With r2SCAN+U, we obtain for MgNiAs2O7 (P21/c) an average QTAIM charge of Mg of 1.78 e, an average QTAIM charge of Ni of 1.42 e, an average QTAIM charge of As of 2.88 e and an average QTAIM charge of O of -1.28 e.
Calculations on SrNi₄As₂ (R3̄m, No. 166) with r2SCAN meta-GGA yield an average QTAIM charge of Sr of 1.36 e, an average QTAIM charge of Ni of 0.00 e and an average QTAIM charge of As of -0.69 e.
With r2SCAN meta-GGA, we obtain for TlSbB₂O₆ (Cc, No. 9) an average QTAIM charge of Tl of 0.84 e, an average QTAIM charge of Sb of 3.20 e, an average QTAIM charge of B of 2.42 e and an average QTAIM charge of O of -1.48 e.
With r2SCAN meta-GGA, we obtain for Ba₂RuN₃ (Cmce, No. 64) an average QTAIM charge of Ba of 1.38 e, an average QTAIM charge of Ru of 1.27 e and an average QTAIM charge of N of -1.34 e.
With r2SCAN meta-GGA, we obtain for Ta₆Nb₃Mo (P2₁/m, No. 11) an average QTAIM charge of Ta of 0.04 e, an average QTAIM charge of Nb of 0.13 e and an average QTAIM charge of Mo of -0.65 e.
Calculations on Ti₃Fe₈Sn (R3m, No. 160) with r2SCAN meta-GGA yield an average QTAIM charge of Ti of 1.28 e, an average QTAIM charge of Fe of -0.46 e and an average QTAIM charge of Sn of -0.20 e.
Calculations on C₁₄H₁₂ClCuN₂O₄ (C2/c, No. 15) with r2SCAN+rVV10 yield an average QTAIM charge of N of -1.31 e, an average QTAIM charge of H of 0.11 e, an average QTAIM charge of Cu of 0.68 e, an average QTAIM charge of C of 0.44 e, an average QTAIM charge of O of -1.18 e and an average QTAIM charge of Cl of -0.73 e.
With r2SCAN+rVV10, we obtain for YAgTe2 (Amm2) an average QTAIM charge of Ag of 0.06 e, an average QTAIM charge of Y of 1.80 e and an average QTAIM charge of Te of -0.93 e.
Calculations on K₃NaOsO₆ (R3̄c, No. 167) with r2SCAN meta-GGA yield an average QTAIM charge of K of 0.86 e, an average QTAIM charge of Na of 0.88 e, an average QTAIM charge of Os of 2.94 e and an average QTAIM charge of O of -1.07 e.
With r2SCAN meta-GGA, we obtain for Y₆GaAl₅ (Cmmm, No. 65) an average QTAIM charge of Y of 1.35 e, an average QTAIM charge of Ga of -1.46 e and an average QTAIM charge of Al of -1.33 e.
With r2SCAN meta-GGA, we obtain for YMgIr (Pnma) an average QTAIM charge of Y of 1.64 e, an average QTAIM charge of Mg of 1.48 e and an average QTAIM charge of Ir of -3.12 e.
With r2SCAN+U, we obtain for Li3Cu2HP4O14 (P-1) an average QTAIM charge of Li of 0.92 e, an average QTAIM charge of Cu of 1.31 e, an average QTAIM charge of H of 0.67 e, an average QTAIM charge of P of 3.86 e and an average QTAIM charge of O of -1.54 e.
Calculations on ScMn4Si2 (Cmmm) with r2SCAN meta-GGA yield an average QTAIM charge of Sc of 1.60 e, an average QTAIM charge of Mn of 0.10 e and an average QTAIM charge of Si of -1.00 e.
With r2SCAN meta-GGA, we obtain for La₂Rh₅Zn₁₂ (R3̄m, No. 166) an average QTAIM charge of La of 1.48 e, an average QTAIM charge of Rh of -0.63 e and an average QTAIM charge of Zn of 0.02 e.
With r2SCAN meta-GGA, we obtain for V₆MnFe (I4/mmm, No. 139) an average QTAIM charge of V of 0.26 e, an average QTAIM charge of Mn of -0.67 e and an average QTAIM charge of Fe of -0.90 e.
Calculations on Mg₈Pd₂Si (C2/m, No. 12) with r2SCAN meta-GGA yield an average QTAIM charge of Mg of 1.44 e, an average QTAIM charge of Pd of -4.15 e and an average QTAIM charge of Si of -3.19 e.
Calculations on C₄H₂₀N₄O₆P₂Zn (P2₁/c, No. 14) with r2SCAN+rVV10 yield an average QTAIM charge of N of -1.14 e, an average QTAIM charge of H of 0.32 e, an average QTAIM charge of Zn of 1.31 e, an average QTAIM charge of C of -0.32 e, an average QTAIM charge of P of 3.41 e and an average QTAIM charge of O of -1.44 e.
With r2SCAN+U+rVV10, we obtain for CeFeCl₆ (C2/m, No. 12) an average QTAIM charge of Ce of 2.21 e, an average QTAIM charge of Fe of 1.40 e and an average QTAIM charge of Cl of -0.60 e.
With r2SCAN+rVV10, we obtain for Ca2CuZn2Sb3 (P63/mmc) an average QTAIM charge of Ca of 1.42 e, an average QTAIM charge of Cu of -0.27 e, an average QTAIM charge of Zn of 0.38 e and an average QTAIM charge of Sb of -1.11 e.
With r2SCAN meta-GGA, we obtain for Sr₂Rh₃PtGe₄ (P4̄m2, No. 115) an average QTAIM charge of Sr of 1.40 e, an average QTAIM charge of Rh of -0.76 e, an average QTAIM charge of Pt of -0.93 e and an average QTAIM charge of Ge of 0.11 e.
Calculations on RbEuPO₄ (Pnma, No. 62) with r2SCAN meta-GGA yield an average QTAIM charge of Rb of 0.85 e, an average QTAIM charge of Eu of 1.66 e, an average QTAIM charge of P of 3.84 e and an average QTAIM charge of O of -1.59 e.
With r2SCAN+rVV10, we obtain for Tl₃La₂BiSe₆ (C2/m, No. 12) an average QTAIM charge of Tl of 0.56 e, an average QTAIM charge of La of 1.83 e, an average QTAIM charge of Bi of 1.16 e and an average QTAIM charge of Se of -1.08 e.
With r2SCAN meta-GGA, we obtain for CaNi4Ag (F-43m) an average QTAIM charge of Ca of 1.31 e, an average QTAIM charge of Ni of -0.28 e and an average QTAIM charge of Ag of -0.20 e.
With r2SCAN+rVV10, we obtain for Cs2HfBi2 (Ibam) an average QTAIM charge of Cs of 0.72 e, an average QTAIM charge of Hf of 1.46 e and an average QTAIM charge of Bi of -1.45 e.